Calculated properties

tetragonal TiBaO₃, (100) face, a half-occupied layer of TiO₂ termination above BaO
functional: r2SCAN
mean in-plane tensile surface stress: 2.4 N/m

TiNiSi-type SnPdLa, (101) face, La termination above SnPdLa
functional: r2SCAN
mean in-plane tensile surface stress: 0.6 N/m

Sc₃RbF₁₀ (space group #51), (001) face, a half-occupied layer of Sc termination above Rb
functional: r2SCAN
mean in-plane tensile surface stress: 0.2 N/m

RhY₂Si₂ (space group #12), (001) face, Y termination above Si
functional: r2SCAN
mean in-plane tensile surface stress: 1.3 N/m

InRu₂Y₂ (space group #71), (101) face, a half-occupied layer of In termination above Y
functional: r2SCAN
mean in-plane tensile surface stress: 2.2 N/m

CaPd5 (space group P6/mmm), (10-11) surface, ending in half a plane of Pd over Pd and CaPd2
functional: r2SCAN
mean in-plane tensile surface stress: 1.2 N/m

Ba (space group Im-3m), (100) surface, ending in Ba over Ba
functional: r2SCAN
mean in-plane tensile surface stress: 0.4 N/m